First-principles data

| Crystal | Space group | System | Theory | Result | measured |
|---|---|---|---|---|---|
| Sc2AlN3 | C2/m | - | HSE06 | lowest q = 0 optical phonon frequency ν_opt (minus sign if imaginary) 113.1 1/cm | - |
| 9R perovskite BaSiO3 | - | biaxial ε∥ = -1.2%, (11-20) plane | PBEsol | lowest q = 0 optical phonon frequency ν_opt (minus sign if imaginary) 112.9 1/cm; average ε∞ 3.986; polarization-averaged long-wavelength refractive index 1.996 | unstrained BaSiO3 (amorphous): refractive index = 1.646 (at 589 nm) |
| TiPt5 | Cmmm | - | MACE-MPA-0 (machine-learned potential) | lowest q = 0 optical phonon frequency ν_opt (minus sign if imaginary) 85.06 1/cm | - |
| Zr2VB4 | Immm | biaxial ε∥ = -1.2%, (001) plane | r2SCAN | lowest q = 0 optical phonon frequency ν_opt (minus sign if imaginary) 177.6 1/cm | - |